Simulation summary

VSn2O4F in Pbca, orthorhombic
functional: r²SCAN+rVV10
remark: the magnetic order is undecided
magnetic moment: 0.00 μB/formula unit

CoNi2GeH in P4/mmm
functional: DFT (r2SCAN)
magnetic moment: 0.00 μB/formula unit

TlMn2SbTe in P4mm, tetragonal
functional: DFT (r2SCAN)
magnetic moment: 0.00 μB/formula unit

InTe3 in P1, triclinic
functional: DFT (r2SCAN)
magnetic moment: 0.00 μB/formula unit

Ni2SiP3 in P21
functional: DFT (PBEsol)
magnetic moment: 0.00 μB/formula unit

Zn4Er3Si4 in P-6m2, hexagonal
functional: DFT (r2SCAN)
remark: 4f moments left out
magnetic moment: 0.00 μB/formula unit

Al2Si in Immm, orthorhombic
functional: DFT (r2SCAN)
magnetic moment: 0.00 μB/formula unit

MnBaAsF in P4/nmm, tetragonal
functional: r²SCAN+rVV10
magnetic moment: 0.00 μB/formula unit

KTiS2 in R-3m
functional: hybrid DFT (HSE06)
magnetic moment: 0.00 μB/formula unit

CoPtFeMn in Pmmm, orthorhombic
functional: r²SCAN+rVV10
magnetic moment: 0.00 μB/formula unit

CuAgBaS2 in I-4m2, tetragonal
functional: DFT (r2SCAN)
magnetic moment: 0.00 μB/formula unit

ZrRhBi in F-43m
functional: DFT (PBE)
magnetic moment: 0.00 μB/formula unit

inverse Heusler NiMn2Si in F-43m, cubic
functional: DFT (PBEsol)
remark: not the ground state
magnetic moment: 3.47 μB/formula unit

AlIr3Mn4 in I-4m2, tetragonal
functional: DFT (r2SCAN)
magnetic moment: 0.00 μB/formula unit

AlFe2LaO6 in P4/mmm, tetragonal
functional: WC
remark: another spin order may be lower
magnetic moment: 5.75 μB/formula unit

Cr2Ca3H12 in P-3m1, trigonal
functional: DFT (r2SCAN)
magnetic moment: 0.00 μB/formula unit